formula & space group & system & theory & remark & result \\
\hline
Nb2PtSe2S4 & C2/m & - & r2SCAN+rVV10 & - & interband ε2 (3 eV) 9.9; interband ε2 (5 eV) 12 \\
(001) tetragonal TiMo2B2 surface & P4/mbm, tetragonal & - & RPBE & - & adsorption energy of CO by RPBE -2.46 eV \\
zinc-blende GaSb & - & +2.25% shear, axes [110] and [001] & vdW-DF2 & - & lowest optical phonon at the zone centre (negative if imaginary) 182.0 cm⁻¹ \\
orthorhombic Cs3Rh2O4 & Cmcm, orthorhombic & - & r2SCAN & - & mean Bader basin volume (Cs) 32.9 Å³; mean Bader basin volume (Rh) 18.7 Å³; mean Bader basin volume (O) 14.1 Å³ \\
tetragonal TiMn2Ga4 & I4/mmm, tetragonal & - & r2SCAN & - & magnetisation 0.56 T; spin polarisation at Fermi level -25 % \\
SrAg2Sn2 & I4/mmm & - & r2SCAN & - & bulk modulus 55 GPa \\
triclinic (H3O)Br·2H2O & P1, triclinic & - & r2SCAN+rVV10 shifted to the HSE06 gap & - & refractive index at 589 nm (at 17° from a) 1.56; refractive index at 589 nm (at 29° from c) 1.59; refractive index at 589 nm (at 44° from b) 1.61 \\
rhombohedral LiC3O3N3H3Cl & R3m, rhombohedral & - & r2SCAN and r2SCAN+rVV10 & signs depend on the cell's orientation & electrons' part of the Pockels coefficient (r33) -0.16 pm/V; electrons' part of the Pockels coefficient (r51) -0.26 pm/V; electrons' part of the Pockels coefficient (r22) -0.75 pm/V; electrons' part of the Pockels coefficient (r13) -0.18 pm/V \\
Ti2BP & P63/mmc & - & HSE06 & - & lowest optical phonon at the zone centre (negative if imaginary) 156.5 cm⁻¹ \\
cubic RhZn3 & Pm-3m, cubic & - & r2SCAN & - & unscreened plasma energy of free electrons 6.67 eV; lowest plasmon 14.81 eV; plasmonic quality −ε1/ε2 at 633 nm 0.96; sunlight absorbed by an opaque piece 35 %; daylight through a 10 nm film 55 %; mean interband ε2 from 800 to 2500 nm 20 \\
monoclinic Rh3Ni7 & C2/m, monoclinic & (100) in-plane biaxial strain of -1% & PBEsol & - & density of states within about 0.2 eV of the Fermi level 1.706 states/eV per atom; spin polarisation near the Fermi level -32.40 %; largest spin moment on one atom 0.614 μB; energy relative to the unstrained cell 3.388 meV/atom; mean in-plane stress, positive in tension -4.472 GPa \\
monoclinic MgGa4O7 & C2/c, monoclinic & point defect V_Mg & r2SCAN with HSE06 band edges & further charges may be stable & zero phonon line (electron capture at charge -1) 2.44 eV; relaxation energy (electron capture at charge -1) 0.77 eV; mean phonon energy (electron capture at charge -1) 59 meV; classical barrier to nonradiative capture (electron capture at charge -1) 0.91 eV; emission peak if radiative (electron capture at charge -1) 1.67 eV; emission width at 300 K (electron capture at charge -1) 0.55 eV \\
triclinic CuAl2SnSiAs5 & P1, triclinic & - & r2SCAN & - & net moment 0.00 μB/atom \\
tetragonal ScGaSn2 & P4/mmm, tetragonal & 119Sn Mössbauer spectrum & r2SCAN & - & isomer shift against CaSnO3 or SnO2 (Sn) 2.30 mm/s; quadrupole splitting (Sn) -1.08 mm/s; field gradient Vzz (Sn) 12.7 ×10²¹ V/m²; field gradient's asymmetry (Sn) 0.44 \\
cubic ordered Mg0.75Zn0.25Se & P-43m, cubic & - & r2SCAN+rVV10 & - & gap slope with pressure 74.8 meV/GPa; calculated gap slope with log volume -4.08 eV; calculated least direct gap slope with log volume -4.08 eV; hydrostatic bulk modulus 54.5 GPa \\
Cu2Al2Te3Se & C2 & - & r2SCAN & signs depend on the cell's orientation & second-harmonic coefficient (d23) 19.3 pm/V; second-harmonic coefficient (d14) 18.0 pm/V; second-harmonic coefficient (d16) -12.3 pm/V; second-harmonic coefficient (d22) 8.71 pm/V \\
MgHg2ZnS4 & Pmn21 & (120) surface & r2SCAN & - & surface energy 0.30 J/m2 \\
Fm-3m Pt(110) on R-3c LaAlO3(10-14), fit 2 & - & - & r2SCAN+rVV10 with HSE06 band edges & this method failed a lab check: a barrier's change between two metals on one substrate & electron barrier 2.46 eV; hole barrier 2.79 eV \\
monoclinic Na2Ca3PuS6 & C2/m, monoclinic & - & HSE06 & - & calculated band gap 1.81 eV \\
ZnInGeAs3 & Cm & at 300 K & r2SCAN+rVV10 & - & median free path (heat carriers) 190 nm; median speed (heat carriers) 2.4 km/s; median lifetime (heat carriers) 75 ps \\
TiRh5 & Cmmm & - & HISS & - & bulk modulus 279 GPa \\
tetragonal FePtCu2 & I-4m2, tetragonal & - & LDA & - & energy of formation -0.03 eV/atom \\
Hf2Te3 & R-3 & - & r2SCAN+rVV10 & - & absorption of a small sphere in water (400 to 700 nm) 14 μm²/μm³; absorption of a small sphere in water (700 to 1350 nm) 8.8 μm²/μm³ \\
orthorhombic WSi2C3 & Imm2, orthorhombic & under uniaxial strain of -0.75% in the [001] direction & HSE06 & - & calculated band gap 0.00 eV \\
triclinic Au2Mo2O7 & P-1, triclinic & - & SevenNet-0 (machine-learned potential) & - & shear modulus (Hill average) 10.59 GPa; Young's modulus (Hill average) 28.26 GPa; Poisson's ratio (Hill average) 0.335; longitudinal speed of sound in a polycrystal 2.553 km/s; transverse speed of sound in a polycrystal 1.272 km/s; elastic Debye temperature 168.3 K \\
PtSi3P2 & P1 & - & r2SCAN & - & density 5.51 g/cm³; energy above competing phases -61 meV/atom; cohesive energy 4.87 eV/atom \\
Ba4AsPI2 & P2/m & - & r2SCAN+rVV10 shifted to the HSE06 gap & - & refractive index at 589 nm (perpendicular to the ab plane) 2.70; refractive index at 589 nm (along b) 2.73; refractive index at 589 nm (along a) 2.74 \\
ThP & Fm-3m & - & derived from the RPA on the volume (on r2SCAN's orbitals) & - & mass of Th per volume by the RPA 7.80 g/cm³ \\
(010) orthorhombic Sr2HfS4 surface & Pbam, orthorhombic & terminated by Sr over S and, on the other side, terminated by S over Hf & r2SCAN+rVV10 & - & mean surface energy 0.79 J/m²; filled surface states above valence top 0.14 eV; mean tensile surface stress averaged over directions 0.3 N/m \\
monoclinic ZnIn2GeN4 & Pc, monoclinic & - & the study of doping limits (r2SCAN+rVV10, against HSE06's band edges) & - & p-type doping limit above the valence-band top 1.20 eV; n-type doping limit below the conduction-band bottom -1.19 eV; lower doping limit -1.19 eV \\
rhombohedral ordered MgTe0.5Se0.5 & R3m, rhombohedral & - & r2SCAN+rVV10 shifted to the HSE06 gap & - & refractive index at long wavelengths 2.20; electronic permittivity 4.84; refractive index at 589 nm 2.31; birefringence at long wavelengths 0.007; birefringence at 589 nm 0.010; onset of direct absorption at 1 per μm 3.16 eV \\
triclinic Mg2AlF7 & P-1, triclinic & - & DD-RSH-CAM & - & calculated excess of the least direct gap over the band gap by DD-RSH-CAM 0.00 eV \\